Computed values

Crystal	Symmetry	Method	Remark	Result
NaAlH4	I41/a	DFT (r2SCAN)	-	H2 release energy 0.32 eV per molecule; first-stage gravimetric H2 release capacity 2.24 %
H6PrY3	P-3m1, trigonal	r2SCANh	the crystal is unstable	H2 release energy 2.39 eV per molecule